First-principles data

When p-type transport in BGO (Bi4Ge3O12) is calculated with HSE06 + SOC, the thermopower at 900 K for a doping level of 1e+18 cm⁻³ is 760 μV K⁻¹, the thermopower at 900 K for a doping level of 1e+19 cm⁻³ is 562 μV K⁻¹, the thermopower at 900 K for a doping level of 1e+20 cm⁻³ is 364 μV K⁻¹ and the thermopower at 900 K for a doping level of 1e+21 cm⁻³ is 167 μV K⁻¹. We ran r2SCAN + SOC on p-type transport in Ti3ZrBa4O12 in R-3m and found that its thermopower at 900 K for a doping level of 1e+18 cm⁻³ is 792 μV K⁻¹, its thermopower at 900 K for a doping level of 1e+19 cm⁻³ is 594 μV K⁻¹, its thermopower at 900 K for a doping level of 1e+20 cm⁻³ is 396 μV K⁻¹ and its thermopower at 900 K for a doping level of 1e+21 cm⁻³ is 208 μV K⁻¹. When conduction electrons in TiAl2O5 in Cmc2_1 is calculated with r2SCAN + SOC, the thermopower at 900 K for a doping level of 1e+18 cm⁻³ is -826 μV K⁻¹, the thermopower at 900 K for a doping level of 1e+19 cm⁻³ is -628 μV K⁻¹, the thermopower at 900 K for a doping level of 1e+20 cm⁻³ is -429 μV K⁻¹ and the thermopower at 900 K for a doping level of 1e+21 cm⁻³ is -230 μV K⁻¹. We ran r2SCAN + SOC on p-type transport in InCuTe2 in I-42d (remark: The undoped crystal's own electrons and holes change the coefficient by 10 μV/K or more up to 10¹⁸ per cm³ at 600 K and up to 10¹⁹ at 900 K, and the second set's often at heavier doping and lower temperature too. Those values, of which some even have their sign reversed, hang on the gap, and on giving electrons and holes the same relaxation time. r2SCAN usually makes a gap too narrow. HSE06 gives these bands a gap of 0.80 eV) and found that its thermopower at 900 K for a doping level of 1e+18 cm⁻³ is -91 μV K⁻¹, its thermopower at 900 K for a doping level of 1e+19 cm⁻³ is 263 μV K⁻¹, its thermopower at 900 K for a doping level of 1e+20 cm⁻³ is 223 μV K⁻¹ and its thermopower at 900 K for a doping level of 1e+21 cm⁻³ is 98 μV K⁻¹. When electrons in AsPO4 in Pnma is calculated with HSE06 + SOC, the thermopower at 900 K for a doping level of 1e+18 cm⁻³ is -760 μV K⁻¹, the thermopower at 900 K for a doping level of 1e+19 cm⁻³ is -562 μV K⁻¹, the thermopower at 900 K for a doping level of 1e+20 cm⁻³ is -364 μV K⁻¹ and the thermopower at 900 K for a doping level of 1e+21 cm⁻³ is -170 μV K⁻¹. When conduction electrons in Sr2SiO4 in Fddd is calculated with r2SCAN + SOC, the thermopower at 900 K for a doping level of 1e+18 cm⁻³ is -531 μV K⁻¹, the thermopower at 900 K for a doping level of 1e+19 cm⁻³ is -334 μV K⁻¹ and the thermopower at 900 K for a doping level of 1e+20 cm⁻³ is -153 μV K⁻¹. When conduction electrons in Y2CaF8 in Fmm2 is calculated with r2SCAN + SOC, the thermopower at 900 K for a doping level of 1e+18 cm⁻³ is -586 μV K⁻¹, the thermopower at 900 K for a doping level of 1e+19 cm⁻³ is -389 μV K⁻¹, the thermopower at 900 K for a doping level of 1e+20 cm⁻³ is -203 μV K⁻¹ and the thermopower at 900 K for a doping level of 1e+21 cm⁻³ is -85 μV K⁻¹. When p-type transport in Na2CN2 in C2/m is calculated with HSE06 + SOC, the thermopower at 900 K for a doping level of 1e+18 cm⁻³ is 893 μV K⁻¹, the thermopower at 900 K for a doping level of 1e+19 cm⁻³ is 695 μV K⁻¹, the thermopower at 900 K for a doping level of 1e+20 cm⁻³ is 497 μV K⁻¹ and the thermopower at 900 K for a doping level of 1e+21 cm⁻³ is 300 μV K⁻¹. When p-type transport in SrBaNF in R3m is calculated with r2SCAN + SOC (remark: The holes are so heavy that they may hop rather than move in bands, which the calculation assumes), the thermopower at 900 K for a doping level of 1e+18 cm⁻³ is 928 μV K⁻¹, the thermopower at 900 K for a doping level of 1e+19 cm⁻³ is 730 μV K⁻¹, the thermopower at 900 K for a doping level of 1e+20 cm⁻³ is 532 μV K⁻¹ and the thermopower at 900 K for a doping level of 1e+21 cm⁻³ is 333 μV K⁻¹. We ran HSE06 + SOC on p-type transport in Ga2SrSe4 in Cccm and found that its thermopower at 900 K for a doping level of 1e+18 cm⁻³ is 722 μV K⁻¹, its thermopower at 900 K for a doping level of 1e+19 cm⁻³ is 524 μV K⁻¹, its thermopower at 900 K for a doping level of 1e+20 cm⁻³ is 326 μV K⁻¹ and its thermopower at 900 K for a doping level of 1e+21 cm⁻³ is 135 μV K⁻¹. When electrons in BaGeN2 in Cmce is calculated with HSE06 + SOC, the thermopower at 900 K for a doping level of 1e+18 cm⁻³ is -541 μV K⁻¹, the thermopower at 900 K for a doping level of 1e+19 cm⁻³ is -347 μV K⁻¹, the thermopower at 900 K for a doping level of 1e+20 cm⁻³ is -184 μV K⁻¹ and the thermopower at 900 K for a doping level of 1e+21 cm⁻³ is -112 μV K⁻¹. We ran HSE06 + SOC on conduction electrons in ScYO3 in Imma and found that its thermopower at 900 K for a doping level of 1e+18 cm⁻³ is -597 μV K⁻¹, its thermopower at 900 K for a doping level of 1e+19 cm⁻³ is -401 μV K⁻¹, its thermopower at 900 K for a doping level of 1e+20 cm⁻³ is -218 μV K⁻¹ and its thermopower at 900 K for a doping level of 1e+21 cm⁻³ is -110 μV K⁻¹.